First-principles data

monoclinic Zn2Cu2Pd5 in Cm by r2SCAN meta-GGA => imaginary dielectric function ε2 (interband only) at 3 eV 10, imaginary dielectric function ε2 (interband only) at 5 eV 5.9
hexagonal AuUSi in P-6m2 by r2SCAN meta-GGA => imaginary dielectric function ε2 (interband only) at 3 eV 11, imaginary dielectric function ε2 (interband only) at 5 eV 11
La2Pd3AuZn4 in P-4m2 by r2SCAN meta-GGA => imaginary dielectric function ε2 (interband only) at 3 eV 8.1, imaginary dielectric function ε2 (interband only) at 5 eV 4.6
orthorhombic Al4Ga3 in Immm by r2SCAN meta-GGA => imaginary dielectric function ε2 (interband only) at 3 eV 4.9, imaginary dielectric function ε2 (interband only) at 5 eV 0.97
tetragonal Ir3RhTi4 in I4/mmm by r2SCAN meta-GGA => imaginary dielectric function ε2 (interband only) at 0.5 eV 20, imaginary dielectric function ε2 (interband only) at 0.75 eV 14, imaginary dielectric function ε2 (interband only) at 1 eV 16, imaginary dielectric function ε2 (interband only) at 1.25 eV 18, imaginary dielectric function ε2 (interband only) at 1.5 eV 22, imaginary dielectric function ε2 (interband only) at 2 eV 27
orthorhombic Zn5Rh2Sr in Immm by r2SCAN meta-GGA => imaginary dielectric function ε2 (interband only) at 3 eV 7.2, imaginary dielectric function ε2 (interband only) at 5 eV 4.2
CaIrGa in Imma by r2SCAN meta-GGA => imaginary dielectric function ε2 (interband only) at 3 eV 8.3, imaginary dielectric function ε2 (interband only) at 5 eV 5.9
tetragonal CuHfSc2 in P4/mmm by r2SCAN meta-GGA => imaginary dielectric function ε2 (interband only) at 3 eV 10, imaginary dielectric function ε2 (interband only) at 5 eV 7.8
monoclinic LaSi5 in C2/m by r2SCAN meta-GGA => imaginary dielectric function ε2 (interband only) at 3 eV 20, imaginary dielectric function ε2 (interband only) at 5 eV 11
SrCu2Ag3 in P6/mmm by r2SCAN meta-GGA => imaginary dielectric function ε2 (interband only) at 0.5 eV 42, imaginary dielectric function ε2 (interband only) at 0.75 eV 20, imaginary dielectric function ε2 (interband only) at 1 eV 17, imaginary dielectric function ε2 (interband only) at 1.25 eV 17, imaginary dielectric function ε2 (interband only) at 1.5 eV 16, imaginary dielectric function ε2 (interband only) at 2 eV 5.4
tetragonal Pt9Ti2Ge in P4/mmm by r2SCAN meta-GGA => imaginary dielectric function ε2 (interband only) at 0.5 eV 34, imaginary dielectric function ε2 (interband only) at 0.75 eV 37, imaginary dielectric function ε2 (interband only) at 1 eV 48, imaginary dielectric function ε2 (interband only) at 1.25 eV 41, imaginary dielectric function ε2 (interband only) at 1.5 eV 30, imaginary dielectric function ε2 (interband only) at 2 eV 38
orthorhombic Al3NiZr in Pnma by r2SCAN meta-GGA => imaginary dielectric function ε2 (interband only) at 0.5 eV 47, imaginary dielectric function ε2 (interband only) at 0.75 eV 30, imaginary dielectric function ε2 (interband only) at 1 eV 27, imaginary dielectric function ε2 (interband only) at 1.25 eV 27, imaginary dielectric function ε2 (interband only) at 1.5 eV 26, imaginary dielectric function ε2 (interband only) at 2 eV 22
Y5ZnSe4 in I4/m by r2SCAN meta-GGA => imaginary dielectric function ε2 (interband only) at 3 eV 5.5, imaginary dielectric function ε2 (interband only) at 5 eV 5.1
RhPtSn4 in P4/mmm by r2SCAN meta-GGA => imaginary dielectric function ε2 (interband only) at 3 eV 13, imaginary dielectric function ε2 (interband only) at 5 eV 9.6
tetragonal Al4Zn3PdLa2 in P-4m2 by r2SCAN meta-GGA => imaginary dielectric function ε2 (interband only) at 3 eV 12, imaginary dielectric function ε2 (interband only) at 5 eV 8.4
monoclinic Ga8Mg3 in C2/m by r2SCAN meta-GGA => imaginary dielectric function ε2 (interband only) at 0.5 eV 154, imaginary dielectric function ε2 (interband only) at 0.75 eV 89, imaginary dielectric function ε2 (interband only) at 1 eV 74, imaginary dielectric function ε2 (interband only) at 1.25 eV 64, imaginary dielectric function ε2 (interband only) at 1.5 eV 49, imaginary dielectric function ε2 (interband only) at 2 eV 31
orthorhombic Ga4PdRhSc2 in Amm2 by r2SCAN meta-GGA => imaginary dielectric function ε2 (interband only) at 0.5 eV 55, imaginary dielectric function ε2 (interband only) at 0.75 eV 28, imaginary dielectric function ε2 (interband only) at 1 eV 21, imaginary dielectric function ε2 (interband only) at 1.25 eV 23, imaginary dielectric function ε2 (interband only) at 1.5 eV 23, imaginary dielectric function ε2 (interband only) at 2 eV 16
tetragonal Sn3Ag4MgBa2 in P-4m2 by r2SCAN meta-GGA => imaginary dielectric function ε2 (interband only) at 0.5 eV 57, imaginary dielectric function ε2 (interband only) at 0.75 eV 35, imaginary dielectric function ε2 (interband only) at 1 eV 25, imaginary dielectric function ε2 (interband only) at 1.25 eV 20, imaginary dielectric function ε2 (interband only) at 1.5 eV 18, imaginary dielectric function ε2 (interband only) at 2 eV 12
orthorhombic Sc2SiS in Cmcm by r2SCAN meta-GGA => imaginary dielectric function ε2 (interband only) at 3 eV 9.4, imaginary dielectric function ε2 (interband only) at 5 eV 8.0
Ta3Nb4W4 in C2/m by r2SCAN meta-GGA => imaginary dielectric function ε2 (interband only) at 3 eV 20, imaginary dielectric function ε2 (interband only) at 5 eV 21
orthorhombic Zn3Co3Mn2 in Pmmm by r2SCAN meta-GGA => imaginary dielectric function ε2 (interband only) at 0.5 eV 52, imaginary dielectric function ε2 (interband only) at 0.75 eV 33, imaginary dielectric function ε2 (interband only) at 1 eV 30, imaginary dielectric function ε2 (interband only) at 1.25 eV 27, imaginary dielectric function ε2 (interband only) at 1.5 eV 28, imaginary dielectric function ε2 (interband only) at 2 eV 21
hexagonal Al9IrBa in P63/mmc by r2SCAN meta-GGA => imaginary dielectric function ε2 (interband only) at 0.5 eV 52, imaginary dielectric function ε2 (interband only) at 0.75 eV 49, imaginary dielectric function ε2 (interband only) at 1 eV 47, imaginary dielectric function ε2 (interband only) at 1.25 eV 49, imaginary dielectric function ε2 (interband only) at 1.5 eV 35, imaginary dielectric function ε2 (interband only) at 2 eV 31
monoclinic Bi2Cu2Sr in P21/m by r²SCAN+rVV10 => imaginary dielectric function ε2 (interband only) at 0.5 eV 47, imaginary dielectric function ε2 (interband only) at 0.75 eV 31, imaginary dielectric function ε2 (interband only) at 1 eV 14, imaginary dielectric function ε2 (interband only) at 1.25 eV 8.5, imaginary dielectric function ε2 (interband only) at 1.5 eV 9.5, imaginary dielectric function ε2 (interband only) at 2 eV 15
tetragonal Zn5Zr4Ca in P4/mmm by r2SCAN meta-GGA => imaginary dielectric function ε2 (interband only) at 3 eV 14, imaginary dielectric function ε2 (interband only) at 5 eV 6.2
monoclinic ZnRh in C2/m by r2SCAN meta-GGA => imaginary dielectric function ε2 (interband only) at 0.5 eV 38, imaginary dielectric function ε2 (interband only) at 0.75 eV 41, imaginary dielectric function ε2 (interband only) at 1 eV 45, imaginary dielectric function ε2 (interband only) at 1.25 eV 38, imaginary dielectric function ε2 (interband only) at 1.5 eV 31, imaginary dielectric function ε2 (interband only) at 2 eV 28
tetragonal Pt4IrNi4 in I4/mmm by r2SCAN meta-GGA => imaginary dielectric function ε2 (interband only) at 0.5 eV 135, imaginary dielectric function ε2 (interband only) at 0.75 eV 91, imaginary dielectric function ε2 (interband only) at 1 eV 58, imaginary dielectric function ε2 (interband only) at 1.25 eV 44, imaginary dielectric function ε2 (interband only) at 1.5 eV 39, imaginary dielectric function ε2 (interband only) at 2 eV 28
cubic InPtNiTi in F-43m by r2SCAN meta-GGA => imaginary dielectric function ε2 (interband only) at 3 eV 21, imaginary dielectric function ε2 (interband only) at 5 eV 11
tetragonal Ga5CoMg in P4/mmm by r2SCAN meta-GGA => imaginary dielectric function ε2 (interband only) at 3 eV 25, imaginary dielectric function ε2 (interband only) at 5 eV 6.0
rhombohedral PtY8Ge3Te4 in R-3m by r²SCAN+rVV10 => imaginary dielectric function ε2 (interband only) at 0.5 eV 21, imaginary dielectric function ε2 (interband only) at 0.75 eV 12, imaginary dielectric function ε2 (interband only) at 1 eV 9.5, imaginary dielectric function ε2 (interband only) at 1.25 eV 12, imaginary dielectric function ε2 (interband only) at 1.5 eV 11, imaginary dielectric function ε2 (interband only) at 2 eV 10
trigonal Pt8Y3Ca in P3m1 by r2SCAN meta-GGA => imaginary dielectric function ε2 (interband only) at 3 eV 16, imaginary dielectric function ε2 (interband only) at 5 eV 6.2
monoclinic Zn2Ca2Ge in C2/m by r2SCAN meta-GGA => imaginary dielectric function ε2 (interband only) at 0.5 eV 35, imaginary dielectric function ε2 (interband only) at 0.75 eV 31, imaginary dielectric function ε2 (interband only) at 1 eV 22, imaginary dielectric function ε2 (interband only) at 1.25 eV 24, imaginary dielectric function ε2 (interband only) at 1.5 eV 21, imaginary dielectric function ε2 (interband only) at 2 eV 17
tetragonal SnAg9Mg2 in P4/mmm by r2SCAN meta-GGA => imaginary dielectric function ε2 (interband only) at 3 eV 6.4, imaginary dielectric function ε2 (interband only) at 5 eV 3.8